crystal; symmetry; functional; remark; magnetic moment per formula unit [μB]
BaCu2SiS4; I222; HSE06; -; 0.00
NbVS₃Te; P3m1; optB88-vdW; another spin order may be lower; 0.79
Ba₈Ge; Fm-3m; r2SCAN; -; 1.38
BaMg₂Sb₂; Pnma; r2SCAN+rVV10; -; 0.00
Mg₂Nb₂MnIr₃; Pn-3m; r2SCAN; the magnetic order is undecided; 0.43
CaHfO; Cmcm; r2SCAN; the magnetic order is undecided; 0.0
Ta₂Mo₂O₁₁; C2/m; r2SCAN+rVV10; -; 0.00
Ti₃Si; Pm-3n; PBE; -; 0.00
CrFe₂ScN; P4/mmm; r2SCAN; another spin order may be lower; 1.74
lithium hexafluoromolybdate(IV); P312; HSE06; another spin order may be lower; 2.00
Rb₂Li₃AlSe₄; C222; HSEsol; -; 0.00
vanadium dioxide; Pmc2₁; PBE; not the ground state; 0.00
Na4MgMoN4; I222; r2SCAN; -; 0.00
Mo₅Re₃; Im-3m; r2SCAN; -; 0.00
TiAuZn; P4mm; r2SCAN+rVV10; another spin order may be lower; 0.92
PbMg(CO₃)₂; R-3; r2SCANh; -; 0.00